Computed values

Cu1 Ir1 S4 (#14)
functional: r2SCAN
plasma energy ħω_p: 1.48 eV
Fermi velocity vF (rms): 2.60 ×10⁵ m/s
figure of merit ρ0λ: 65.6 ×10⁻¹⁶ Ω m²
plasma frequency along the direction where it is lowest: 1.16 eV
maximum Drude plasma frequency: 1.84 eV
product of bulk resistivity and mean free path (ρ0λ) along the optimal axis: 48.4 ×10⁻¹⁶ Ω m²